Calculated properties

With PBE+D3(BJ), we obtain for hexagonal mercuric oxide (P3₁21) a cell volume of 103.6 Å³, a number of atoms in the cell of 6 and a volume per atom of 17.26 Å³.
Calculations on Ag5Ti2F13 (C2/m) with PBE yield a cell volume of 579.6 Å³ and a number of formula units Z of 2.
Calculations on W2V2SSe7 (P3m1) with rev-vdW-DF2 yield a cell volume of 239.3 Å³ and a number of atoms in the cell of 12.
Calculations on cubic La₃RuSn (Pm-3m) with PBEsol yield a cell volume (Z = 1) of 154.4 Å³.
Calculations on rhombohedral yttrium oxide (R-3c) with PBEsol yield a cell volume (hexagonal axes) of 428.2 Å³ and a number of formula units Z of 6.
Calculations on monoclinic LaY₃Pd₄ (Pm) with r2SCAN yield a cell volume of 184.2 Å³ and a number of atoms in the cell of 8.
With MACE-MPA-0+D3(BJ) (machine-learned potential), we obtain for monoclinic La₃CuO₆ (P2/m) a cell volume (Z = 1) of 149.1 Å³.
With SevenNet-0 (machine-learned potential), we obtain for tetragonal sodium lanthanum titanate (P4/mmm) a cell volume of 119.7 Å³ and a number of formula units Z of 1.
With HSE06, we obtain for rhombohedral Ba₃NdInO₆ (R-3c) a cell volume (hexagonal axes) of 1215 Å³ and a number of atoms in the cell of 66.
Calculations on CsCl-type LiPd (Pm-3m) with PBEsol yield a cell volume of 25.32 Å³ and a number of formula units Z of 1.
Calculations on 1T-silicon ditelluride with rev-vdW-DF2 yield a cell volume (Z = 1) of 82.92 Å³.
With PBEsol, we obtain for orthorhombic CdTiAlGa (Pmm2) a cell volume (Z = 2) of 131.2 Å³.
With PBEsol, we obtain for rhombohedral SnZrF₆ (R-3) a cell volume (hexagonal axes, Z = 3) of 511.5 Å³.
Calculations on RaAu2I6 (I4/mmm) with PBEsol yield a cell volume (Z = 2) of 657.3 Å³.
With r2SCAN, we obtain for orthorhombic Nb₄Ni (Fmmm) a cell volume of 329.3 Å³ and a number of atoms in the cell of 20.
Calculations on TiSiC2 (R3m) with LDA yield a cell volume (hexagonal axes) of 270.3 Å³ and a number of formula units Z of 6.
With r²SCAN-L, we obtain for orthorhombic PtAu₃ (Pmmm) a cell volume of 69.61 Å³, a number of atoms in the cell of 4 and a volume per atom of 17.40 Å³.
Calculations on cubic LuScFe₄ (F-43m) with r2SCAN yield a cell volume of 362.9 Å³, a number of formula units Z of 4 and a volume per atom of 15.12 Å³.
Calculations on RuCo5 (C2/m) with PBEsol yield a cell volume (Z = 2) of 131.3 Å³.
With rSCAN, we obtain for hexagonal TaCu₂ (P6/mmm) a cell volume (Z = 1) of 40.60 Å³.
With PET-OMAD-S (machine-learned potential), we obtain for tetragonal ZrNb₂Mo₃ (P4/mmm) a cell volume of 101.0 Å³ and a number of formula units Z of 1.
With PBEsol, we obtain for fluorite-type platinum dialuminide (Fm-3m) a cell volume of 204.8 Å³ and a number of atoms in the cell of 12.
Calculations on Bi2Se (P-3m1) with PBE+D3 yield a cell volume of 376.5 Å³ and a number of atoms in the cell of 12.
With r²SCAN+D3(BJ), we obtain for triclinic C₁₆H₄₈Ge₄Ga₂P₂ (P-1) a cell volume (Z = 1) of 710.0 Å³ and a volume per atom of 9.861 Å³.
Calculations on triclinic MgTlAlSeTe₃ (P1) with HSE06 yield a cell volume of 229.5 Å³ and a number of formula units Z of 1.
Calculations on orthorhombic YNi₄Si (Cmmm) with r2SCAN yield a cell volume (12 atoms) of 159.6 Å³.
Calculations on orthorhombic Ta₅Nb₃Co (Imm2) with PET-OMat-S (machine-learned potential) yield a cell volume of 313.5 Å³ and a number of formula units Z of 2.
Calculations on trigonal Zr₃CN₂ (P-3m1) with r2SCAN yield a cell volume of 74.49 Å³ and a number of formula units Z of 1.
With r2SCAN, we obtain for orthorhombic CeFe₂Ga₈ (Pbam) a cell volume of 721.2 Å³ and a number of atoms in the cell of 44.
Calculations on monoclinic CoHfS₃ (P2₁/m) with HSE06+D3 yield a cell volume (Z = 2) of 189.7 Å³ and a volume per atom of 18.97 Å³.
With r2SCAN, we obtain for Cu3AgSi2S2Se4 (P1) a cell volume (Z = 1) of 244.7 Å³ and a volume per atom of 20.39 Å³.
Calculations on trigonal WMo₃N₄ (P-3m1) with LDA yield a cell volume of 77.92 Å³ and a number of formula units Z of 1.